DFT results

Compound; Space group; Functional; Remark; Result
Zr6Co16Ge7; Fm-3m, No. 225; r2SCAN; -; "constant-volume heat capacity at 50 K 119 J/(mol K); constant-volume heat capacity at 100 K 386 J/(mol K); constant-volume heat capacity at 200 K 603 J/(mol K); constant-volume heat capacity at 298 K 664 J/(mol K); constant-volume heat capacity at 600 K 708 J/(mol K); constant-volume heat capacity at 1000 K 719 J/(mol K)"
K4CuAgAs2; C2/m, No. 12; r2SCAN+rVV10; -; "constant-volume heat capacity at 50 K 96.0 J/(mol K); constant-volume heat capacity at 100 K 157.6 J/(mol K); constant-volume heat capacity at 200 K 186.4 J/(mol K); constant-volume heat capacity at 298 K 193.6 J/(mol K); constant-volume heat capacity at 600 K 198.4 J/(mol K); constant-volume heat capacity at 1000 K 199.2 J/(mol K)"
NiAl5; C2/m; r2SCAN; -; "minimum optical phonon frequency ω_min at the Γ point (imaginary modes negative) 124.6 cm⁻¹; direction-averaged CLTE at 300 K 15.96 ppm/°C; thermodynamic Grüneisen parameter γ_th at 300 K 2.115; constant-pressure heat capacity at 300 K 139.14 J/(mol K); S(298.15 K) 157.92 J/(mol K)"
Sr3P6O6N8; P-3, No. 147; r2SCAN; -; "constant-volume heat capacity at 50 K 55 J/(mol K); constant-volume heat capacity at 100 K 138 J/(mol K); constant-volume heat capacity at 200 K 267 J/(mol K); constant-volume heat capacity at 298 K 352 J/(mol K); constant-volume heat capacity at 600 K 483 J/(mol K); constant-volume heat capacity at 1000 K 536 J/(mol K)"
LaY2Co4In2; C2/m, No. 12; PBEsol+DMFT; -; Sommerfeld coefficient γ 47.268 mJ/(mol K²)
TiAu2Al; P4/mmm; PBEsol+DMFT; -; Sommerfeld coefficient γ 12.576 mJ/(mol K²)
WC-type molybdenum monophosphide (MoP); -; PBEsol; -; "direction-averaged CLTE at 300 K 5.170 ppm/°C; linear thermal expansion coefficient perpendicular to the c axis at 300 K 5.321 ppm/°C; linear expansion coefficient α_∥c at 300 K 4.867 ppm/°C; thermodynamic Grüneisen parameter γ_th at 300 K 1.454; constant-pressure heat capacity at 300 K 42.72 J/(mol K); S(298.15 K) 40.98 J/(mol K)"
SnGe4Se5; C2/m, No. 12; r2SCAN; -; "energy above hull (E_hull) 99 meV/atom; cohesive energy 3.32 eV atom⁻¹; total DOS at the Fermi energy 0.002 per eV per atom; unrenormalised electronic heat capacity coefficient 0.05 mJ/(mol K²); volumetric mass density 5.74 g/cm³; SOC-corrected formation energy -0.179 eV atom⁻¹"
Sr2SnSbS5; Cmc21; r2SCAN+rVV10; -; "energy above hull (E_hull) 92 meV/atom; cohesive energy 4.11 eV atom⁻¹; total DOS at the Fermi energy 0.20 per eV per atom; unrenormalised electronic heat capacity coefficient 4.23 mJ/(mol K²); volumetric mass density 4.23 g/cm³; SOC-corrected formation energy -1.271 eV atom⁻¹"
Rh2Ir3; I4/mmm, No. 139; r2SCAN; -; "energy above hull (E_hull) 11 meV/atom; cohesive energy 6.47 eV atom⁻¹; total DOS at the Fermi energy 1.09 per eV per atom; unrenormalised electronic heat capacity coefficient 12.85 mJ/(mol K²); volumetric mass density 18.55 g/cm³; SOC-corrected formation energy -0.028 eV atom⁻¹"
Pd2Sn3; P6_3/mmc, No. 194; r2SCAN; -; "energy above hull (E_hull) 3 meV/atom; cohesive energy 4.00 eV atom⁻¹; total DOS at the Fermi energy 0.30 per eV per atom; unrenormalised electronic heat capacity coefficient 3.50 mJ/(mol K²); volumetric mass density 8.79 g/cm³; SOC-corrected formation energy -0.395 eV atom⁻¹"
Ti2InN; R-3m, No. 166; PBEsol+DMFT; -; Sommerfeld coefficient γ 7.888 mJ/(mol K²)
SrPtSi; P213; r2SCAN+rVV10, harmonic; -; "maximum phonon frequency (dispersion-corrected r2SCAN) 401 cm⁻¹; S_vib(298 K, r2SCAN+vdW) 106.2 J/(mol K); largest imaginary phonon frequency from dispersion-corrected r2SCAN (given as negative, 0 if none) 0 cm⁻¹; RMS displacement of Pt along one axis at 0 K (r2SCAN+rVV10) 0.03259 Å; mean force constant of Pt (r2SCAN) 182 N/m; one-dimensional root-mean-square displacement of platinum at 298 K from r2SCAN 0.085 Å"
an amorphous solid of 25.0% Ag, 25.0% Sb, 50.0% Te by atoms; -; r2SCAN+rVV10; a learned potential made the glass; "vibrational entropy at 300 K 6.10 k_B per atom; zero-point energy (ZPE) 16.5 meV/atom"
Y2Pd3Ge4; Cmce, No. 64; r2SCAN; -; "energy above hull (E_hull) 61 meV/atom; cohesive energy 4.77 eV atom⁻¹; total DOS at the Fermi energy 0.42 per eV per atom; unrenormalised electronic heat capacity coefficient 8.82 mJ/(mol K²); volumetric mass density 8.06 g/cm³"
MgRuSn4; I4/mcm, No. 140; r2SCAN; -; "lattice vibrational entropy at 50 K 26.4 J/(mol K); lattice vibrational entropy at 100 K 83.4 J/(mol K); lattice vibrational entropy at 200 K 169.2 J/(mol K); lattice vibrational entropy at 298 K 225.0 J/(mol K); lattice vibrational entropy at 600 K 327.0 J/(mol K); lattice vibrational entropy at 1000 K 403.2 J/(mol K)"